First-principles data

orthorhombic Si₂As₂H (Pbam, No. 55)
functional: DFT (r2SCAN)
cell volume: 427.4 Å³
number of atoms in the cell: 20

tetragonal AgHg₂GaTe₄ (I4̄2m, No. 121)
functional: DFT (r2SCAN)
cell volume V (16 atoms): 528.8 Å³

TaVSn2Sb2 (F222)
functional: DFT (r2SCAN)
unit-cell volume (Z = 4): 511.4 Å³

hexagonal MnTe (P6₃/mmc, No. 194)
functional: vdW-DF-C09
remark: not the ground state
unit cell volume (4 atoms): 86.38 Å³

tetragonal MgNa₂SnS₄ (P4̄2m, No. 111)
functional: PET-OMAD-S (machine-learned potential)
cell volume V (8 atoms): 206.3 Å³
volume per atom: 25.79 Å³

orthorhombic KNaNpO₃ (Pmma, No. 51)
functional: DFT (r2SCAN)
unit cell volume: 454.8 Å³
number of formula units Z: 4

trigonal K₂Mg₂PSb (P3m1, No. 156)
functional: PET-MAD-S 1.6 (machine-learned potential)
unit-cell volume: 209.0 Å³
number of formula units Z: 1
volume per atom: 34.83 Å³

tetragonal Pb₂RuSnO₆ (P4/mmm, No. 123)
functional: DFT (PBE)
unit cell volume (Z = 1): 133.5 Å³

RbC2O2 (C2/m)
functional: DFT (r2SCAN)
volume of the conventional unit cell: 327.6 Å³
number of formula units Z: 4
volume per atom: 16.38 Å³

trigonal LaBiAl₂O₆ (P3̄m1, No. 164)
functional: DFT (PBEsol)
volume of the conventional unit cell: 131.0 Å³
number of formula units Z: 1
volume per atom: 13.10 Å³

Cs2CaCe2Se6 (C2/m)
functional: r2SCAN+rVV10
volume of the unit cell (Z = 2): 785.8 Å³

B19 VPt (Pmma)
functional: DFT (PBEsol)
volume of the conventional unit cell: 55.14 Å³
number of atoms in the cell: 4

hexagonal NbTiS₄ (P6̄m2, No. 187)
functional: r2SCAN+D3(BJ)
cell volume V (6 atoms): 116.2 Å³

monoclinic ZrCl₄ (P2/c, No. 13)
functional: r2SCAN+D4
volume of the unit cell: 282.8 Å³
number of atoms in the cell: 10

BiSbSeTe2 (R3m)
functional: PBE+D3(BJ)
volume of the unit cell (hexagonal axes, Z = 3): 460.2 Å³
volume per atom: 30.68 Å³

Mn2Sc7S10 (C2/m)
functional: r2SCAN+rVV10
cell volume V: 692.4 Å³
number of formula units Z: 2

cubic Ca₃NSb (Pm3̄m, No. 221)
functional: PET-OMAD-S (machine-learned potential)
cell volume V (Z = 1): 110.7 Å³

tetragonal CaPt(CN)₄ (P4/mmm, No. 123)
functional: DFT (r2SCAN)
volume of the unit cell: 174.0 Å³
number of formula units Z: 1

orthorhombic HfNiGe₂ (Pmmn, No. 59)
functional: WC
unit cell volume: 123.7 Å³
number of atoms in the cell: 8

Y4As2S3 (P-6m2)
functional: MACE-MPA-0+D3(BJ) (machine-learned potential)
cell volume V (Z = 1): 224.8 Å³

MnNiCl2I2 (Cm)
functional: rev-vdW-DF2
unit-cell volume (12 atoms): 308.7 Å³

NbO (Pm-3m)
functional: DFT (PBEsol)
volume of the unit cell (Z = 3): 73.60 Å³
volume per atom: 12.27 Å³

Nb3WCN3 (P3m1)
functional: MACE-MPA-0 (machine-learned potential)
unit cell volume: 86.38 Å³
number of atoms in the cell: 8

orthorhombic CsDyZnTe₃ (Cmcm, No. 63)
functional: vdW-DF2
volume of the conventional unit cell (Z = 4): 951.1 Å³
volume per atom: 39.63 Å³

cubic ordered Ba₀.₅Sr₀.₅HfO₃ (Fm3̄m, No. 225)
functional: SevenNet-l3i5 (machine-learned potential)
unit-cell volume (40 atoms): 581.1 Å³

cubic TaNb₃ (Fm3̄m, No. 225)
functional: PET-OMAD-S (machine-learned potential)
unit cell volume: 281.4 Å³
number of formula units Z: 4

monoclinic MnAl₂ (C2/c, No. 15)
functional: DFT (r2SCAN)
cell volume: 510.1 Å³
number of atoms in the cell: 36
volume per atom: 14.17 Å³

NbTaCSi (R3m)
functional: DFT (r2SCAN)
unit cell volume (hexagonal axes, 12 atoms): 169.5 Å³
volume per atom: 14.12 Å³

monoclinic Ni₇CuSi₄ (Pm, No. 6)
functional: DFT (r2SCAN)
volume of the conventional unit cell (Z = 1): 129.2 Å³

tetragonal BaPbTi₂O₆ (P4/mmm, No. 123)
functional: MACE-MPA-0+D3(BJ) (machine-learned potential)
unit cell volume (10 atoms): 126.0 Å³
volume per atom: 12.60 Å³

tetragonal Pd₂Ag₃Zn (P4/mmm, No. 123)
functional: DFT (r2SCAN)
conventional cell volume: 94.62 Å³
number of atoms in the cell: 6

tetragonal Ti₅SiSb₂ (I4/mcm, No. 140)
functional: r2SCAN+rVV10
cell volume: 547.8 Å³
number of atoms in the cell: 32